{"compound": "Sr₃Si₂As₄", "space_group": "C2/c, No. 15", "system": "H interstitial (Hᵢ), Δμ at the growth limit of lowest defect ΔHf", "method": "r2SCAN+rVV10 with HSE06 band edges", "formation energy with the Fermi level at midgap [eV]": 1.29}
{"compound": "zinc silicate phase II", "system": "vacant Zn site (VZn), Δμ at the growth limit of lowest defect ΔHf", "method": "r2SCAN with HSE06 band edges", "remark": "further charges may be stable", "formation energy with the Fermi level at midgap [eV]": 3.52}
{"compound": "Hf2RuPdBi2", "space_group": "I-42d", "system": "Te on Bi's site, in the growth that favours it most", "method": "r2SCAN with HSE06 band edges", "remark": "further charges may be stable", "formation energy with the Fermi level at midgap [eV]": 0.66}
{"compound": "LaBiCu₂O₂S₂", "space_group": "P4mm, No. 99", "system": "vacant O site (VO), Δμ at the growth limit of lowest defect ΔHf", "method": "r2SCAN with HSE06 band edges", "remark": "further charges may be stable", "formation energy with the Fermi level at midgap [eV]": 1.66}
{"compound": "Al₂Ge₂O₇", "space_group": "C2/c, No. 15", "system": "Dy dopant on an Al site (DyAl), Δμ at the growth limit of lowest defect ΔHf", "method": "r2SCAN with HSE06 band edges", "remark": "further charges may be stable", "formation energy with the Fermi level at midgap [eV]": 1.95}
{"compound": "beta-Li3TaO4", "space_group": "C2/c", "system": "F on O's site, site 8f at 0.2 0.12 0.37, in the growth that favours it most", "method": "r2SCAN with HSE06 band edges", "remark": "further charges may be stable", "formation energy with the Fermi level at midgap [eV]": -0.40}
{"compound": "kesterite Ag₂ZnGeS₄", "system": "H interstitial (Hᵢ), Δμ at the growth limit of lowest defect ΔHf", "method": "r2SCAN with HSE06 band edges", "formation energy with the Fermi level at midgap [eV]": 1.43}
{"compound": "inverse spinel magnesium gallate", "space_group": "Imma, No. 74", "system": "Al dopant on a Mg site (AlMg), Δμ at the growth limit of lowest defect ΔHf", "method": "r2SCAN with HSE06 band edges", "formation energy with the Fermi level at midgap [eV]": -1.48}
{"compound": "Cu₂MgTiS₄", "space_group": "I4̄2m, No. 121", "system": "Zn dopant on a Cu site (ZnCu), Δμ at the growth limit of lowest defect ΔHf", "method": "r2SCAN with HSE06 band edges", "remark": "further charges may be stable", "formation energy with the Fermi level at midgap [eV]": 0.62}
{"compound": "CaB2C2", "space_group": "I4/mcm", "system": "N on C's site, in the growth that favours it most", "method": "r2SCAN with HSE06 band edges", "formation energy with the Fermi level at midgap [eV]": -0.31}
{"compound": "NH₄ScAs₂O₇", "space_group": "P2₁/c, No. 14", "system": "Si dopant on an As site (SiAs), Wyckoff 4e, x = 0.13, y = 0.59, z = 0.83, equilibrated with the competing phases the compound would decompose into", "method": "r2SCAN with HSE06 band edges", "remark": "The perfect crystal gains by a distortion that a defect or a carrier set off in another calculation, so it is probably unstable at 0 K, and these numbers are for the undistorted form", "formation energy with the Fermi level at midgap [eV]": 0.92}
{"compound": "Zn4TeSe3", "space_group": "R3m", "system": "Te on Se's site, site 3a at 0 0 0.06, in the growth that favours it most", "method": "r2SCAN+rVV10 with HSE06 band edges", "formation energy with the Fermi level at midgap [eV]": 0.03}
{"compound": "pyrochlore Sc2Si2O7", "space_group": "Fd-3m", "system": "interstitial O, in the growth that favours it most", "method": "r2SCAN with HSE06 band edges", "remark": "further charges may be stable", "formation energy with the Fermi level at midgap [eV]": 4.24}
{"compound": "defect chalcopyrite HgAl₂Se₄", "space_group": "I4̄, No. 82", "system": "Hg-on-Al antisite defect (HgAl), 2b site (0, 0, 0.5), under growth conditions most favorable to the defect", "method": "r2SCAN with HSE06 band edges", "remark": "further charges may be stable", "formation energy with the Fermi level at midgap [eV]": 0.68}
{"compound": "ordered Mg₀.₂Cd₀.₈Se", "space_group": "I4̄, No. 82", "system": "interstitial Se (Seᵢ), Δμ at the growth limit of lowest defect ΔHf", "method": "r2SCAN+rVV10 with HSE06 band edges", "formation energy with the Fermi level at midgap [eV]": 1.52}
{"compound": "ordered In₀.₂₅Al₀.₇₅Sb", "space_group": "P4̄3m, No. 215", "system": "vacant In site (VIn), Δμ at the growth limit of lowest defect ΔHf", "method": "r2SCAN+rVV10 with HSE06 band edges", "formation energy with the Fermi level at midgap [eV]": 2.20}
{"compound": "Ba₃Y₂O₆", "space_group": "I4/mmm, No. 139", "system": "H interstitial (Hᵢ), Δμ at the growth limit of lowest defect ΔHf", "method": "r2SCAN with HSE06 band edges", "formation energy with the Fermi level at midgap [eV]": 0.39}
{"compound": "calcium selenogallate", "space_group": "I422, No. 97", "system": "Mg dopant on a Ga site (MgGa), Δμ at the growth limit of lowest defect ΔHf", "method": "r2SCAN+rVV10 with HSE06 band edges", "remark": "further charges may be stable", "formation energy with the Fermi level at midgap [eV]": 0.49}
{"compound": "TeOF₂", "space_group": "P2₁, No. 4", "system": "vacant F site (VF), lattice site 2a (0.14 0.82 0.75), growth environment most favourable for its incorporation", "method": "r2SCAN+rVV10 with HSE06 band edges", "remark": "further charges may be stable", "formation energy with the Fermi level at midgap [eV]": 0.30}
{"compound": "tin telluride", "space_group": "Pnma, No. 62", "system": "Sn-on-Te antisite defect (SnTe), Δμ at the growth limit of lowest defect ΔHf", "method": "r2SCAN+rVV10 with HSE06 band edges", "formation energy with the Fermi level at midgap [eV]": 1.25}
{"compound": "LaSbS₂Br₂", "space_group": "P2₁/c, No. 14", "system": "vacant S site (VS), Wyckoff site 4e at 0.16, 0.07, 0.81, growth conditions giving the lowest defect formation energy", "method": "r2SCAN+rVV10 with HSE06 band edges", "remark": "further charges may be stable", "formation energy with the Fermi level at midgap [eV]": 1.40}
{"compound": "BiCoSe", "space_group": "P2₁3, No. 198", "system": "I dopant on a Se site (ISe), Δμ at the growth limit of lowest defect ΔHf", "method": "r2SCAN with HSE06 band edges", "formation energy with the Fermi level at midgap [eV]": 1.60}
{"compound": "α-vanadium pentoxide", "system": "F dopant on an O site (F_O), Wyckoff site 4e at 0.25, 0.1, 0.49, growth conditions giving the lowest defect formation energy", "method": "r2SCAN+rVV10 with HSE06 band edges", "formation energy with the Fermi level at midgap [eV]": -0.39}
{"compound": "Si₂(CN₂)N₂", "space_group": "Aea2, No. 41", "system": "vacant N site (VN), Wyckoff site 8b, x = 0.03, y = 0.09, z = 0.06, at equilibrium with the host's decomposition phases", "method": "r2SCAN with HSE06 band edges", "remark": "further charges may be stable", "formation energy with the Fermi level at midgap [eV]": 3.75}
{"compound": "tetragonal indium sulfide", "system": "H interstitial (Hᵢ), Δμ at the growth limit of lowest defect ΔHf", "method": "r2SCAN with HSE06 band edges", "formation energy with the Fermi level at midgap [eV]": 0.29}
{"compound": "ordered Cd₀.₅Zn₀.₅Se", "space_group": "P4̄m2, No. 115", "system": "interstitial Se (Seᵢ), Δμ at the growth limit of lowest defect ΔHf", "method": "r2SCAN+rVV10 with HSE06 band edges", "formation energy with the Fermi level at midgap [eV]": 1.46}
{"compound": "MgGeTeO₆", "space_group": "P3̄1c, No. 163", "system": "Ge-on-Mg antisite defect (GeMg), at the chemical potentials of the host's decomposition phases", "method": "r2SCAN with HSE06 band edges", "remark": "further charges may be stable", "formation energy with the Fermi level at midgap [eV]": 2.12}
{"compound": "K₂Ca₆Si₄O₁₅", "space_group": "P2/c, No. 13", "system": "K-on-Ca antisite defect (KCa), Wyckoff site 2e at 0, 0.7, 0.25, growth conditions giving the lowest defect formation energy", "method": "r2SCAN with HSE06 band edges", "remark": "further charges may be stable", "formation energy with the Fermi level at midgap [eV]": -0.79}
{"compound": "TiO2-II", "space_group": "Pbcn", "system": "F on O's site, in the growth that favours it most", "method": "r2SCAN with HSE06 band edges", "remark": "further charges may be stable", "formation energy with the Fermi level at midgap [eV]": -1.25}
{"compound": "CdSO₄·H₂O", "space_group": "P2₁/c, No. 14", "system": "interstitial Cd (Cdᵢ), Δμ at the growth limit of lowest defect ΔHf", "method": "r2SCAN with HSE06 band edges", "formation energy with the Fermi level at midgap [eV]": 1.70}
{"compound": "TeSe₃O", "space_group": "P1, No. 1", "system": "N dopant on an O site (NO), lattice site 1a (0.33 0.8 0.02), growth environment most favourable for its incorporation", "method": "r2SCAN+rVV10 with HSE06 band edges", "remark": "further charges may be stable", "formation energy with the Fermi level at midgap [eV]": 2.20}
{"compound": "BaSi₆ON₈", "space_group": "Imm2, No. 44", "system": "C dopant on an O site (CO), Δμ at the growth limit of lowest defect ΔHf", "method": "r2SCAN with HSE06 band edges", "formation energy with the Fermi level at midgap [eV]": 3.07}